Compound	Space group	Case	Method	Remark	Result
Sr2GaAlSe5	Cmc21	Si on Ga's site	DFT-HSE06	further charges may be stable	(1−/1+) transition level above the valence band 2.18 eV; (1−/1+) transition level below the conduction band 0.09 eV
B-tantala	-	niobium substituting for tantalum (Nb_Ta)	DFT-HSE06	-	(1−/0) acceptor level above the valence band 4.15 eV; (1−/0) acceptor level below the conduction band 0.56 eV; (2−/1−) double acceptor level above the valence band 4.62 eV; (2−/1−) double acceptor level below the conduction band 0.09 eV
Sr2ZnO3	Pnma	nitrogen substituting for oxygen (N_O), Wyckoff position 4c at (0.02, 0.25, 0.4)	r²SCAN with HSE06 band edges	-	(1−/0) acceptor level above the valence band 2.24 eV; (1−/0) acceptor level below the conduction band 2.05 eV
InSb2S4Cl	C2/m	tellurium substituting for antimony (Te_Sb), Wyckoff site 4i, x = 0.2, y = 0, z = 0.1	DFT-HSE06	-	(1−/1+) transition level above the valence band 1.52 eV; (1−/1+) transition level below the conduction band 0.68 eV
Se2S	C2	oxygen substituting for sulfur (O_S)	r²SCAN+rVV10 with HSE06 band edges	-	(1−/0) acceptor level above the valence band 1.57 eV; (1−/0) acceptor level below the conduction band 0.48 eV; (2−/1−) double acceptor level above the valence band 1.74 eV; (2−/1−) double acceptor level below the conduction band 0.31 eV
Mg4TeSe3	R3m	hydrogen in an interstitial position (H_i)	r²SCAN+rVV10 with HSE06 band edges	further charges may be stable	(1−/1+) transition level above the valence band 0.91 eV; (1−/1+) transition level below the conduction band 1.55 eV
arsenic selenide	Pnma	germanium substituting for arsenic (Ge_As), Wyckoff position 4c at (0.05, 0.25, 0.17)	DD-RSH-CAM	The perfect crystal gains by a distortion that a defect or a carrier set off in another calculation, so it is probably unstable at 0 K, and these numbers are for the undistorted form	(1−/1+) transition level above the valence band 0.57 eV; (1−/1+) transition level below the conduction band 0.63 eV
Sc6WO12	R-3	Nb on W's site	DD-RSH-CAM	further charges may be stable	(1−/1+) transition level above the valence band 1.66 eV; (1−/1+) transition level below the conduction band 4.00 eV
GST124	R3m	missing antimony atom (v_Sb), Wyckoff site 3a, x = 0, y = 0, z = 0.57	DFT-HSE06	-	(1−/0) acceptor level above the valence band 0.00 eV; (1−/0) acceptor level below the conduction band 0.40 eV; (2−/1−) double acceptor level above the valence band 0.00 eV; (2−/1−) double acceptor level below the conduction band 0.40 eV; (3−/2−) triple acceptor level above the valence band 0.00 eV; (3−/2−) triple acceptor level below the conduction band 0.40 eV
BaMg5As4	P-3m1	missing arsenic atom (v_As), Wyckoff position 2d (1/3, 2/3, 0.39)	DFT-HSE06	further charges may be stable	(2+/3+) triple donor level above the valence band 0.06 eV; (2+/3+) triple donor level below the conduction band 1.32 eV; (1+/2+) double donor level above the valence band 0.25 eV; (1+/2+) double donor level below the conduction band 1.13 eV; (0/1+) donor level above the valence band 1.37 eV; (0/1+) donor level below the conduction band 0.02 eV
InGaZnO4 glass	-	aluminum substituting for gallium (Al_Ga), ⟨…⟩ over sites	DFT-r2SCAN	the same calculation in HSE06 failed its lab check; a learned potential made the glass	(0/1+) donor level above the valence band -0.07 eV
Ca4Al2Si2O11	C2	boron substituting for silicon (B_Si)	DFT-HSE06	-	(0/1+) donor level above the valence band 0.82 eV; (0/1+) donor level below the conduction band 5.75 eV; (1−/0) acceptor level above the valence band 0.88 eV; (1−/0) acceptor level below the conduction band 5.69 eV